Computed values

We ran r²SCAN on Hf2CuZn3 (Fmmm) and found that its plasma energy ħω_p is 4.91 eV, its root-mean-square Fermi velocity is 4.78 ×10⁵ m/s, its electrical resistivity times electron MFP is 10.2 ×10⁻¹⁶ Ω m², its min. plasma freq. is 4.24 eV, its largest principal value of ω$_p$ is 5.98 eV and its resistivity–mean free path product along the best axis is 6.76 ×10⁻¹⁶ Ω m².
When AlPSe$_4$ (P222) is calculated with HSE, the calculated E$_{gap}$ is 2.51 eV.
We ran r2SCAN and HSE06 on BaGeIrO6 (P312) and found that its total (electronic + ionic) dielectric constant is 13.9.
When K$_4$GaBr$_5$ (I4) (under biaxial strain of +2% in the (001) plane) is calculated with GGA-PBEsol, the E(ε) − E(0) is 3.275 meV atom⁻¹ and the mean biaxial stress (tension positive) is 0.728 GPa.
When a CdP$_2$(100)/Cu$_2$ZnSnS$_4$(001) junction, fit 3 is calculated with r2SCAN+rVV10 with HSE06 band edges, the barrier height for holes going from CdP$_2$ to Cu$_2$ZnSnS$_4$ is 0.255 eV and the barrier height for electrons going from Cu$_2$ZnSnS$_4$ to CdP$_2$ is 1.04 eV.
When a Cu-on-Al antisite in CuAu-ordered CuAlS$_2$ is calculated with r2SCAN with HSE06 band edges, the unpaired electron count at charge -1 is 1 and the unpaired electron count at charge -2 is 0.00.
When Al8C3N4 (R-3m) is calculated with r²SCAN, the small-sphere absorption in water over the 400–700 nm range is 1.3 μm²/μm³ and the small-sphere absorption in water over the 700–1350 nm range is 3.2 μm²/μm³.
When Cl incorporated on the S sublattice in GaS (P$\bar{6}$m2) (Wyckoff position 2i (2/3, 1/3, 0.15)) is calculated with r2SCAN+rVV10 with HSE06 band edges, the unpaired electron count at charge +1 is 0.00, the unpaired electron count at charge 0 is 1 and the unpaired electron count at charge -1 is 0.00.